Computed values

Q: What does r²SCAN+U give for FeInAlF6 [#5] (remark: without LO-TO splitting)?
A: The maximum zone-center phonon frequency (no LO-TO splitting) is 572 cm-1.

Task: estimate the the RPA on parting layers (on PBEsol's orbitals, with r²SCAN+rVV10's spacing and relaxation) result for InSbTe3 [R3m].
Answer: exfoliation energy in the random phase approximation 18.2 meV/Å^2

Task: estimate the PBEsol result for Mg2Zn2Cd2S4TeSe [#8] (superlattice with a 1 + 1 repeat).
Answer: calculated E_g 0.79 eV

Q: What does r2SCAN give for an AuGa2/Cd2SeTe(110) stack?
A: The specific interfacial energy is 0.545 J/m².

Task: estimate the r2SCAN result for Ba2Si3O8 [#4] (remark: signs depend on the cell's orientation).
Answer: piezoelectric constant d14 -1.0 pC/N, piezoelectric constant d16 -1.1 pC/N, piezoelectric constant d21 -0.3 pC/N, piezoelectric constant d22 0.6 pC/N, piezoelectric constant d23 0.2 pC/N and piezoelectric constant d25 -1.2 pC/N

Task: estimate the r²SCAN+rVV10 result for AgMg(110) on Al-ended Ti2AlN(0001) (211 MAX structure).
Answer: ideal work of separation 2.30 J/m², work of adhesion W_ad (at most 2γ_metal) 2.18 J/m², contact angle (CA) 0 ° and equilibrium interface separation d_eq 2.26 Å

Q: What does r2SCAN give for CaCu2Sb2 [#129]?
A: The average Ca Bader charge is 1.45 e, the average Cu Bader charge is -0.15 e and the average Sb Bader charge is -0.58 e.

Task: estimate the HSE06 result for the (100) surface of NaAcPb2S4 [I4/mmm] (14.8 Å film).
Answer: calculated smallest direct gap 1.650 eV